DFT results

1. Ga3 N2 P1 in P3m1, no. 156: PBEsol+D3 electronic DOS in a window of about ±0.4 eV centered on the Fermi energy 0.065 states/eV per atom
2. O8 Ta1 W3 in Cmmm, no. 65: DFT-PBE electronic DOS in a window of about ±0.4 eV centered on the Fermi energy 0.371 states/eV per atom
3. cubic Nb₃Sn: MS2 electronic DOS in a window of about ±0.4 eV centered on the Fermi energy 1.138 states/eV per atom
4. Hf1 N3 Ta1 Zr1 in I4mm, no. 107: vdW-DF electronic DOS in a window of about ±0.4 eV centered on the Fermi energy 0.323 states/eV per atom
5. C3 N3 Ta4 V2 in P6̄2m, no. 189: DFT-PBE electronic DOS in a window of about ±0.4 eV centered on the Fermi energy 0.552 states/eV per atom
6. Al1 Co1 Cu1 in F4̄3m, no. 216: DFT (LDA) electronic DOS in a window of about ±0.4 eV centered on the Fermi energy 0.952 states/eV per atom
7. Ag3 Au1 Mg4 Sb4 in P4̄3m, no. 215: optB88-vdW electronic DOS in a window of about ±0.4 eV centered on the Fermi energy 0.153 states/eV per atom
8. Ce1 Ge2 Ni2 in I4/mmm, no. 139, Ga_Ge, x_Ga = 25%: DFT (LDA) electronic DOS in a window of about ±0.4 eV centered on the Fermi energy 1.961 states/eV per atom
9. Hf8C5 in R-3m: DFT (r2SCAN) electronic DOS in a window of about ±0.4 eV centered on the Fermi energy 0.371 states/eV per atom
10. N4 Ti1 Zr3 in Pm3̄m, no. 221: DFT (LDA) electronic DOS in a window of about ±0.4 eV centered on the Fermi energy 0.380 states/eV per atom, energy of mixing ΔE_mix (reference states: TiN and ZrN, both in space group Fm3̄m) 58.89 meV/atom
11. Si8 Ti3 W4 Zr1 in Pm, no. 6: DFT (r2SCAN) electronic DOS in a window of about ±0.4 eV centered on the Fermi energy 0.551 states/eV per atom, spin polarization around the Fermi energy 0.86 %, largest local magnetic moment (spin contribution) 0.263 Bohr magnetons
12. Cu1 O1 in P4₂/mmc, no. 131: SCAN electronic DOS in a window of about ±0.4 eV centered on the Fermi energy 0.558 states/eV per atom
13. Al3 Rh1 Ru5 Ti3 in P4mm, no. 99, +3% [100] uniaxial strain: DFT-PBE electronic DOS in a window of about ±0.4 eV centered on the Fermi energy 0.454 states/eV per atom, strain energy Es 10.58 meV/atom, uniaxial stress (tension positive) 8.046 GPa
14. ZrNbC2 in P4/mmm: DFT-PBE electronic DOS in a window of about ±0.4 eV centered on the Fermi energy 0.308 states/eV per atom
15. N6 Nb5 in P6₃/mcm, no. 193: DFT-PBEsol (remark: doubtful) electronic DOS in a window of about ±0.4 eV centered on the Fermi energy 0.283 states/eV per atom
16. Be2 Nb1 Si2 Y1 in P3̄m1, no. 164, neutral V_Y, periodic cell with 24 atoms: DFT (r2SCAN) electronic DOS in a window of about ±0.4 eV centered on the Fermi energy 0.297 states/eV per atom